Calculations on Ba₅O₄(O₂) [I4mm, no. 107] with r2SCAN yield a d_h of 15.7 pC/N, a minimum principal piezoelectric strain coefficient for a field along the polar axis of -10.6 pC/N, a max. piezoelectric shear coefficient d_shear of 36.9 pC/N and a highest piezoelectric coupling k² for thickness-shear vibration of 14.0 %.
With r2SCAN+rVV10, we obtain for Sr₂I₃Br [P2₁, no. 4] a d_h of 23.8 pC/N, a minimum principal piezoelectric strain coefficient for a field along the polar axis of -16.1 pC/N, a max. piezoelectric shear coefficient d_shear of 34.0 pC/N and a highest piezoelectric coupling k² for thickness-shear vibration of 10.2 %.